Simulation summary

Compound & Symmetry & Functional & Remark & Result \\
\hline
Sn$_7$Sb & I$\bar{4}$2m, tetragonal & PBEsol & - & unit cell volume (Z = 2) 433.3 Å³ \\
BeSeO$_4$ & I$\bar{4}$, tetragonal & r²SCAN & - & unit cell volume 154.4 Å³; number of formula units Z 2 \\
O-form P$_2$O$_5$ & - & MACE-MPA-0 (machine-learned potential) & - & unit cell volume (56 atoms) 770.8 Å³ \\
NbTi$_5$O$_{10}$ & Amm2, orthorhombic & PBEsol & - & unit cell volume 368.9 Å³; number of atoms in the cell 32 \\
TlCs$_3$Sb$_2$ & C2/m, monoclinic & r²SCAN & - & unit cell volume (Z = 4) 1265 Å³ \\
Fe$_3$K$_2$O$_4$ & Ibam, orthorhombic & r²SCAN+U & - & unit cell volume (Z = 4) 531.0 Å³ \\
SnSi$_4$C$_5$ & R3m, rhombohedral & PBEsol & - & unit cell volume (hexagonal axes) 341.8 Å³; number of formula units Z 3 \\
CdPb$_3$Se$_4$ & C2/m, monoclinic & LDA & - & unit cell volume (Z = 2) 412.4 Å³ \\
lonsdaleite (C) & P63/mmc & GFN1-xTB (tight binding) & - & unit cell volume (4 atoms) 22.32 Å³; volume per atom 5.580 Å³ \\
NaK$_3$TeSO$_8$ & P3m1, trigonal & PBEsol & - & unit cell volume (14 atoms) 225.5 Å³ \\
Li$_2$ClF & P4/mmm, tetragonal & PBEsol & - & unit cell volume 51.62 Å³; number of atoms in the cell 4; volume per atom 12.90 Å³ \\
Mg$_4$Mn$_4$WCr$_3$Mo$_4$ & P$\bar{4}$3m, cubic & r²SCAN & doubtful & unit cell volume (Z = 1) 252.0 Å³ \\